Computed values

crystal	symmetry	functional	result
RbHgInF6	Pmmm	r²SCAN+rVV10	conventional cell volume (9 atoms) 175.0 Å³
SnPb2S2Se	No. 5	PBE	unit cell volume 333.0 Å³; number of formula units Z 2